Simulation summary

Calculations on ScPd6Sb (P4/mmm) with PBEsol+SOC yield an electrical resistivity along the a axis at room temperature of 26 micro-ohm cm and a c-axis resistivity at room temperature of 30 micro-ohm cm. With r2SCAN, we obtain for Pd₃Ca₂Ge (R3̄m) an electrical resistivity along the a axis at room temperature of 18 micro-ohm cm and a c-axis resistivity at room temperature of 9.0 micro-ohm cm. Calculations on CaScPt2 (P4/mmm) with PBEsol+SOC yield an electrical resistivity along the a axis at room temperature of 9.2 micro-ohm cm and a c-axis resistivity at room temperature of 9.3 micro-ohm cm. With PBEsol, we obtain for PdCo (Cmcm) an electrical resistivity along the a axis at room temperature of 3.4 micro-ohm cm, a b-axis resistivity at room temperature of 3.9 micro-ohm cm and a c-axis resistivity at room temperature of 3.6 micro-ohm cm. Calculations on LuPtIn (P-62m) with PBEsol+SOC yield an electrical resistivity along the a axis at room temperature of 69 micro-ohm cm and a c-axis resistivity at room temperature of 26 micro-ohm cm. With r2SCAN, we obtain for Sr₂N (distrontium nitride) (R3̄m) an electrical resistivity along the a axis at room temperature of 5.8 micro-ohm cm and a c-axis resistivity at room temperature of 94 micro-ohm cm. With PBEsol+SOC, we obtain for Nb2SnC MAX phase (P63/mmc) an electrical resistivity along the a axis at room temperature of 12 micro-ohm cm and a c-axis resistivity at room temperature of 28 micro-ohm cm. Experiment gives it a resistivity of 57.7 μΩ cm (211 MAX phase, 300 K) and a resistivity of 58 μΩ cm (300 K). With r2SCAN, we obtain for In₃Pt₂PdY₃ (P6̄2m) an electrical resistivity along the a axis at room temperature of 66 micro-ohm cm and a c-axis resistivity at room temperature of 22 micro-ohm cm. With r2SCAN, we obtain for ZnRh₅Sc₂B₂ (P4/mbm) an electrical resistivity along the a axis at room temperature of 42 micro-ohm cm and a c-axis resistivity at room temperature of 27 micro-ohm cm. With r2SCAN, we obtain for AgHf (P4/nmm) an electrical resistivity along the a axis at room temperature of 15 micro-ohm cm and a c-axis resistivity at room temperature of 22 micro-ohm cm. With r2SCAN, we obtain for Co₄Nb₄Si₇ (I4/mmm) an electrical resistivity along the a axis at room temperature of 77 micro-ohm cm and a c-axis resistivity at room temperature of 49 micro-ohm cm. With r2SCAN, we obtain for AgRuMg₄La₂ (Amm2) an electrical resistivity along the a axis at room temperature of 59 micro-ohm cm, a b-axis resistivity at room temperature of 38 micro-ohm cm and a c-axis resistivity at room temperature of 110 micro-ohm cm.